Simulation summary

When Cl1 O3 Se1 Sm1 (Pnma) is calculated with r2SCAN meta-GGA, the volume is 20 A^3/atom.

We ran rVV10 on Ni1 Pd4 (Immm) (constrained to the Rh4Ni lattice) and found that its DOS within ~0.2 eV of EF is 1.562 states/eV per atom, its spin polarization ratio near the Fermi energy is -51.20 % and its largest atomic spin magnetic moment is 0.871 μ_B.

When Ba1 I1 Sb1 Sr1 (R3m) is calculated with DFT-LDA, the volume is 39 A^3/atom.

When La3Fe4CmO12 (Pm) is calculated with r²SCAN+U, the 300 K effective density of valence-band states NV is 5.3e+19 cm⁻³, the separation of the two highest valence bands in the VBM spin channel is 0.02 eV and the E_VBM − E_VBM(opposite spin) is 0.04 eV.

We ran r²SCAN+U on Cr1 Mo1 O6 Sr2 (C2/m) and found that its magnetization M is 0.0 Bohr magnetons per atom.

We ran HSE06 hybrid DFT on a chemically disordered alloy of MgSeS (S content 11.1%) (F-43m) and found that its calculated band gap is 3.7 eV.

When C1 Co2 Si1 Y2 (Immm) is calculated with r2SCAN meta-GGA, the bulk modulus B is 125 GPa.

We ran r2SCAN meta-GGA on Fe2NiPd (Cmmm) (on the lattice of Fe2PtPd) and found that its wavenumber of the lowest-lying optical phonon at the Brillouin zone centre (negative if imaginary) is 92.25 cm^-1.